DFT results

Within r²SCAN+rVV10, Br1 In1 Te1 (P2_1/c, monoclinic) is found to have a bulk over shear modulus of 2.00, a longitudinal sound speed of 2.39 km/s, a transverse sound speed of 1.31 km/s, a mean sound speed of 1.46 km/s, a Debye temperature of 133 K and a minimum lattice thermal conductivity of 0.26 W/(m K).

Within r2SCAN meta-GGA, Pd2 Sc1 Zr1 (Fm-3m, cubic) is found to have a mean Bader basin volume (Sc) of 10.8 Å³, a mean Bader basin volume (Zr) of 14.6 Å³ and a mean Bader basin volume (Pd) of 23.8 Å³.

PuS (R-3m) was studied in r2SCAN meta-GGA, where its net magnetic moment equals 0.00 μB per atom.

Ba1 Co1 Er2 O5 (Immm, orthorhombic) was studied in r²SCAN+U (remark: 4f levels left out), where its calculated least direct gap equals 2.42 eV and its calculated band gap with spin-orbit coupling equals 2.41 eV.

Within EAM (force field), Co2 Fe3 Ni1 (P-3m1, trigonal) is found to have an elastic constant C44 of 52.89 GPa, a Poisson's ratio (Hill average) of 0.342, a longitudinal speed of sound in a polycrystal of 5.437 km/s, a transverse speed of sound in a polycrystal of 2.665 km/s and an elastic Debye temperature of 395.7 K.

Within r²SCAN+rVV10, amorphous Sb27Ga9Ge5Te59 (remark: a learned potential made the glass) is found to have a density of 5.692 g/cm³, a Young's modulus of 23.991 GPa, a mean coordination of 2.813, a mean bond length of 2.813 Å and a formation energy of -0.062 eV/atom.

Within r²SCAN+rVV10 with HSE06 band edges, interstitial Mo in 2H-MoSe2 (remark: further charges may be stable; The perfect crystal gains by a distortion that a defect or a carrier set off in another calculation, so it is probably unstable at 0 K, and these numbers are for the undistorted form) is found to have a zero phonon line (hole capture at charge +1) of 0.76 eV, a relaxation energy (hole capture at charge +1) of 0.04 eV, an emission peak if radiative (hole capture at charge +1) of 0.73 eV and an emission width at 300 K (hole capture at charge +1) of 0.10 eV.

Within r²SCAN+rVV10 with HSE06 band edges, an orthorhombic TiSi(001) contact to monoclinic Ga2O3(100) (remark: this method failed a lab check: a barrier's change between two metals on one substrate) is found to have an electron barrier of 0.0761 eV and a hole barrier of 4.09 eV.